Computed values

crystal, symmetry, case, theory, result
ZrPdPtZn, F-43m, -, r²SCAN, calculated Eg^SOC 0.00 eV
Ru2HfGe2, "I4/mmm, No. 139", -, rVV10, formation enthalpy -0.25 eV atom⁻¹
ordered Cd0.5Zn0.25Hg0.25S, "Pm, No. 6", 1 + 1 superlattice, mBJ, direction-averaged hole mass mh (harmonic mean) 0.525 m_e
La2Pd6SnB, "R-3m, No. 166", -, r²SCAN, closest Pd–B contact distance 2.08 Å; closest Pd–Sn contact distance 2.70 Å; closest La–Pd contact distance 3.02 Å